[HSE06] chalcopyrite CuGaS2, (110) surface, terminated by CuGaS2 over CuGaS2, from the bulk band edges: surface electron affinity = 3.85 eV
[r2SCAN] Ba2MgAg2 (P4/mbm): electrons per atom (filled shells, Ba 5p) = 6.0, band centre from the Fermi level (filled shells, Ba 5p) = -14.25 eV, electrons per atom (filled shells, Ag 4d) = 9.9, band centre from the Fermi level (filled shells, Ag 4d) = -5.05 eV